DFT results

Compound, Space group, Functional, Result
BaSn(BO3)2, Pa-3, r2SCAN+rVV10, unit-cell volume 467.6 Å³; number of formula units Z 4
Sr2TeBr2, P-3m1, rVV10, unit-cell volume (5 atoms) 178.1 Å³
MoReIrGe, F-43m, DFT-LDA, unit-cell volume 231.8 Å³; number of formula units Z 4; volume per atom 14.49 Å³
Sc2Pd2HgAu, Amm2, PET-MAD-S 1.6 (machine-learned potential), unit-cell volume 216.4 Å³; number of formula units Z 2
Cd3HgZn3Te7, R3m, r2SCAN meta-GGA, unit-cell volume (hexagonal axes) 1360 Å³; number of atoms in the cell 42
InGa5BN7, R3m, r2SCAN meta-GGA, unit-cell volume (hexagonal axes) 471.9 Å³; number of formula units Z 3
TiNb2B4, Immm, r2SCAN meta-GGA, unit-cell volume (14 atoms) 142.8 Å³
C9H12N4O2S, C2/m, r2SCAN+rVV10, unit-cell volume 1073 Å³; number of atoms in the cell 112
rutile-type SiO2, -, rigid-ion Morse (force field), unit-cell volume 50.12 Å³; number of atoms in the cell 6
HfZrSi2, Pmc21, r2SCAN meta-GGA, unit-cell volume (8 atoms) 138.1 Å³
PtTe2, Fd-3m, DFT-LDA, unit-cell volume (Z = 16) 1318 Å³
KCuTe, P63/mmc, r2SCAN meta-GGA, unit-cell volume (Z = 2) 171.6 Å³; volume per atom 28.60 Å³
CuMg14AlO16, Pmmm, r2SCAN meta-GGA, unit-cell volume 297.3 Å³; number of formula units Z 1
Li2CrCl4, C2/m, r2SCAN meta-GGA, unit-cell volume 272.6 Å³; number of formula units Z 2
W2NbGeSi5, Cm, MACE-MPA-0 (machine-learned potential), unit-cell volume 253.6 Å³; number of formula units Z 2; volume per atom 14.09 Å³
Pb3SnSeTe2S, Pmm2, HSE06 hybrid DFT, unit-cell volume (8 atoms) 246.7 Å³
CdZnTe2, P3m1, PBE+D3(BJ), unit-cell volume 381.9 Å³; number of atoms in the cell 12
Nb3Fe2Ga6, Pmmn, DFT (PBE), unit-cell volume (22 atoms) 337.9 Å³
V3ON, R-3, r2SCAN meta-GGA, unit-cell volume (hexagonal axes) 298.2 Å³; number of atoms in the cell 30
Cs2TeO3, P321, DFT (PBEsol), unit-cell volume 311.1 Å³; number of atoms in the cell 12
PbHgBr4, C2/m, optB86b-vdW, unit-cell volume (Z = 2) 389.9 Å³; volume per atom 32.49 Å³
Nb3Ru, P4/mmm, SCAN+rVV10, unit-cell volume 65.96 Å³; number of atoms in the cell 4
Mn2P2O7, P21/c, PET-OMat-S (machine-learned potential), unit-cell volume (22 atoms) 260.9 Å³
Sn3STe5, P3m1, rVV10, unit-cell volume 278.3 Å³; number of formula units Z 1; volume per atom 30.92 Å³
Cs2NbI6, Fm-3m, DFT-LDA, unit-cell volume (Z = 4) 1366 Å³; volume per atom 37.95 Å³
Sr2Ga3Si4, Cm, r2SCAN meta-GGA, unit-cell volume (36 atoms) 824.0 Å³; volume per atom 22.89 Å³
SbAl4BAs6, P3m1, DFT (PBEsol), unit-cell volume (Z = 1) 272.6 Å³
AgAuF4, I4/mcm, vdW-DF-cx, unit-cell volume (Z = 4) 355.3 Å³
rutile NbO2, -, DFT (PBEsol), unit-cell volume 69.83 Å³; number of atoms in the cell 6; volume per atom 11.64 Å³
NaInAs, C2/m, r2SCAN+rVV10, unit-cell volume 317.5 Å³; number of formula units Z 4; volume per atom 26.46 Å³
Ni2FeSe4, Fd-3m, r2SCAN meta-GGA, unit-cell volume (56 atoms) 1053 Å³
Nb2CoCuSn2, P3m1, DFT (PBE), unit-cell volume (6 atoms) 104.8 Å³